Computed values

Crystal; Space group; Functional; Result
GePTe3; R-3; optB88-vdW; "conventional cell volume (hexagonal axes) 900.5 Å³; number of atoms in the cell 30"
orthorhombic Nb3 Ni2 Si1; Imma; DFT (r2SCAN); volume of the unit cell (48 atoms) 690.2 Å³
cubic lanthanum(III) oxide; -; AM05; "conventional cell volume (Z = 16) 1441 Å³; volume per atom 18.01 Å³"
rhombohedral B1 Ga1 P2; R3m; DFT (LDA); cell volume V (hexagonal axes, Z = 3) 184.0 Å³